* ZnAl3 (P-6m2): HISS electronic DOS in a window of about ±0.2 eV centered on the Fermi energy 0.305 states/eV per atom, average vF 11.07 10⁵ m/s, polycrystalline shear modulus in the Voigt-Reuss-Hill approximation 19.33 GPa, Hill-averaged Young's modulus 53.62 GPa, elastic stiffness constant C11 119.6 GPa, elastic stiffness constant C12 55.78 GPa
* CsNp(PO4)2 (P-3, trigonal): r2SCAN meta-GGA E above hull 12 meV atom⁻¹, crystal binding energy relative to isolated atoms 5.57 eV atom⁻¹, calculated density 4.40 g/cm3, formation energy E_f calculated with spin–orbit coupling (SOC) -2.689 eV atom⁻¹